DFT results

We ran r2SCAN on CuNi₂Ta (Pmmn, #59) and found that its imaginary part of the interband dielectric function at 3 eV is 21 and its imaginary part of the interband dielectric function at 5 eV is 11.
When Sc₄NiC₂Bi (P6̄m2, #187) is calculated with r2SCAN, the imaginary part of the interband dielectric function at 0.5 eV is 51, the imaginary part of the interband dielectric function at 0.75 eV is 35, the imaginary part of the interband dielectric function at 1 eV is 13, the imaginary part of the interband dielectric function at 1.25 eV is 8.8, the imaginary part of the interband dielectric function at 1.5 eV is 11 and the imaginary part of the interband dielectric function at 2 eV is 16.
We ran r2SCAN on AgGa4Al5 (C2/m) and found that its imaginary part of the interband dielectric function at 0.5 eV is 229, its imaginary part of the interband dielectric function at 0.75 eV is 160, its imaginary part of the interband dielectric function at 1 eV is 114, its imaginary part of the interband dielectric function at 1.25 eV is 68, its imaginary part of the interband dielectric function at 1.5 eV is 46 and its imaginary part of the interband dielectric function at 2 eV is 20.
When Al₂La₈Si (C2/m, #12) is calculated with r2SCAN, the imaginary part of the interband dielectric function at 3 eV is 12 and the imaginary part of the interband dielectric function at 5 eV is 4.9.
When La₃Li₄Ge₄ (Immm, #71) is calculated with r2SCAN, the imaginary part of the interband dielectric function at 0.5 eV is 20, the imaginary part of the interband dielectric function at 0.75 eV is 15, the imaginary part of the interband dielectric function at 1 eV is 12, the imaginary part of the interband dielectric function at 1.25 eV is 12, the imaginary part of the interband dielectric function at 1.5 eV is 13 and the imaginary part of the interband dielectric function at 2 eV is 14.
When In₂Nb₄Ta₅ (C2/m, #12) is calculated with r2SCAN, the imaginary part of the interband dielectric function at 3 eV is 16 and the imaginary part of the interband dielectric function at 5 eV is 14.
We ran r2SCAN on CuPt₁₄Ta (P4/mmm, #123) and found that its imaginary part of the interband dielectric function at 0.5 eV is 148, its imaginary part of the interband dielectric function at 0.75 eV is 89, its imaginary part of the interband dielectric function at 1 eV is 64, its imaginary part of the interband dielectric function at 1.25 eV is 44, its imaginary part of the interband dielectric function at 1.5 eV is 33 and its imaginary part of the interband dielectric function at 2 eV is 32.
When Zr₄HfSc₃N₈ (R3̄m, #166) is calculated with r2SCAN, the imaginary part of the interband dielectric function at 3 eV is 1.7 and the imaginary part of the interband dielectric function at 5 eV is 5.1.
When Au₄SrSi (Cmcm, #63) is calculated with r2SCAN, the imaginary part of the interband dielectric function at 0.5 eV is 79, the imaginary part of the interband dielectric function at 0.75 eV is 66, the imaginary part of the interband dielectric function at 1 eV is 50, the imaginary part of the interband dielectric function at 1.25 eV is 43, the imaginary part of the interband dielectric function at 1.5 eV is 30 and the imaginary part of the interband dielectric function at 2 eV is 14.
When InCu₄Hf (F4̄3m, #216) is calculated with r2SCAN, the imaginary part of the interband dielectric function at 3 eV is 11 and the imaginary part of the interband dielectric function at 5 eV is 8.1.
We ran r2SCAN on Pt₂RhCo (P4mm, #99) and found that its imaginary part of the interband dielectric function at 0.5 eV is 109, its imaginary part of the interband dielectric function at 0.75 eV is 75, its imaginary part of the interband dielectric function at 1 eV is 59, its imaginary part of the interband dielectric function at 1.25 eV is 49, its imaginary part of the interband dielectric function at 1.5 eV is 41 and its imaginary part of the interband dielectric function at 2 eV is 24.
When L10 ZnPt is calculated with r2SCAN, the imaginary part of the interband dielectric function at 0.5 eV is 7.4, the imaginary part of the interband dielectric function at 0.75 eV is 8.9, the imaginary part of the interband dielectric function at 1 eV is 11, the imaginary part of the interband dielectric function at 1.25 eV is 13, the imaginary part of the interband dielectric function at 1.5 eV is 14 and the imaginary part of the interband dielectric function at 2 eV is 14.
When Ni₄Mg₃Ge₄ (Immm, #71) is calculated with r2SCAN, the imaginary part of the interband dielectric function at 3 eV is 12 and the imaginary part of the interband dielectric function at 5 eV is 8.5.
When Bi₂Zr₆Te (Amm2, #38) is calculated with r2SCAN, the imaginary part of the interband dielectric function at 3 eV is 13 and the imaginary part of the interband dielectric function at 5 eV is 8.4.
We ran r2SCAN on Zn₃Au₂RhY₃ (P6̄2m, #189) and found that its imaginary part of the interband dielectric function at 0.5 eV is 88, its imaginary part of the interband dielectric function at 0.75 eV is 58, its imaginary part of the interband dielectric function at 1 eV is 34, its imaginary part of the interband dielectric function at 1.25 eV is 26, its imaginary part of the interband dielectric function at 1.5 eV is 16 and its imaginary part of the interband dielectric function at 2 eV is 11.
We ran r2SCAN on InNiMg₂Ba (P4/mmm, #123) and found that its imaginary part of the interband dielectric function at 0.5 eV is 16, its imaginary part of the interband dielectric function at 0.75 eV is 14, its imaginary part of the interband dielectric function at 1 eV is 18, its imaginary part of the interband dielectric function at 1.25 eV is 16, its imaginary part of the interband dielectric function at 1.5 eV is 15 and its imaginary part of the interband dielectric function at 2 eV is 22.
When rhodium monotelluride (RhTe) (P2₁/c, #14) is calculated with r2SCAN, the imaginary part of the interband dielectric function at 3 eV is 12 and the imaginary part of the interband dielectric function at 5 eV is 7.7.
We ran r2SCAN+rVV10 on ZnCa₂Sb₂ (Ibam, #72) and found that its imaginary part of the interband dielectric function at 0.5 eV is 0.13, its imaginary part of the interband dielectric function at 0.75 eV is 0.50, its imaginary part of the interband dielectric function at 1 eV is 0.86, its imaginary part of the interband dielectric function at 1.25 eV is 1.0, its imaginary part of the interband dielectric function at 1.5 eV is 2.0 and its imaginary part of the interband dielectric function at 2 eV is 8.3.
When Al₁₀Pd₂Ca (Cmcm, #63) is calculated with r2SCAN, the imaginary part of the interband dielectric function at 0.5 eV is 127, the imaginary part of the interband dielectric function at 0.75 eV is 84, the imaginary part of the interband dielectric function at 1 eV is 62, the imaginary part of the interband dielectric function at 1.25 eV is 53, the imaginary part of the interband dielectric function at 1.5 eV is 46 and the imaginary part of the interband dielectric function at 2 eV is 31.
When CuPdLa₂ (Amm2, #38) is calculated with r2SCAN, the imaginary part of the interband dielectric function at 3 eV is 11 and the imaginary part of the interband dielectric function at 5 eV is 6.7.
When RuCr₂N (R3m, #160) is calculated with r2SCAN, the imaginary part of the interband dielectric function at 0.5 eV is 88, the imaginary part of the interband dielectric function at 0.75 eV is 57, the imaginary part of the interband dielectric function at 1 eV is 48, the imaginary part of the interband dielectric function at 1.25 eV is 42, the imaginary part of the interband dielectric function at 1.5 eV is 39 and the imaginary part of the interband dielectric function at 2 eV is 37.
When MgRhCuIn (F-43m) is calculated with r2SCAN, the imaginary part of the interband dielectric function at 0.5 eV is 53, the imaginary part of the interband dielectric function at 0.75 eV is 18, the imaginary part of the interband dielectric function at 1 eV is 6.6, the imaginary part of the interband dielectric function at 1.25 eV is 3.6, the imaginary part of the interband dielectric function at 1.5 eV is 4.8 and the imaginary part of the interband dielectric function at 2 eV is 7.7.
When Sc2Hf2C3 (C2/m) is calculated with r2SCAN, the imaginary part of the interband dielectric function at 0.5 eV is 29, the imaginary part of the interband dielectric function at 0.75 eV is 18, the imaginary part of the interband dielectric function at 1 eV is 15, the imaginary part of the interband dielectric function at 1.25 eV is 16, the imaginary part of the interband dielectric function at 1.5 eV is 15 and the imaginary part of the interband dielectric function at 2 eV is 12.
When SnIr₂P (P2₁/c, #14) is calculated with r2SCAN, the imaginary part of the interband dielectric function at 3 eV is 17 and the imaginary part of the interband dielectric function at 5 eV is 12.